Simulation summary

When CuHg2GaS4 (space group I-4) is calculated with HSE06 + spin-orbit coupling, the relaxation-time-normalized electrical conductivity of the undoped crystal parallel to the a axis at 600 K is 0.00045 ×10¹⁸ per Ω m s, the relaxation-time-normalized electrical conductivity of the undoped crystal parallel to the a axis at 900 K is 0.020 ×10¹⁸ per Ω m s, the σcc/τ at zero doping and T = 600 K is 0.00042 ×10¹⁸ per Ω m s and the σcc/τ at zero doping and T = 900 K is 0.018 ×10¹⁸ per Ω m s.

We ran r2SCAN + spin-orbit coupling on AuCoS₂ (space group R3̄m) (remark: The undoped crystal's own electrons and holes change the coefficient by 10 μV/K or more up to 10¹⁹ per cm³ at 600 K and up to 10²⁰ at 900 K, and the second set's often at heavier doping and lower temperature too. Those values, of which some even have their sign reversed, hang on the gap, and on giving electrons and holes the same relaxation time. r2SCAN usually makes a gap too narrow. HSE06 gives these bands a gap of 1.19 eV) and found that its electrical conductivity per relaxation time σ/τ of the undoped material at 300 K is 0.00039 ×10¹⁸ per Ω m s, its electrical conductivity per relaxation time σ/τ of the undoped material at 600 K is 0.11 ×10¹⁸ per Ω m s and its electrical conductivity per relaxation time σ/τ of the undoped material at 900 K is 0.96 ×10¹⁸ per Ω m s.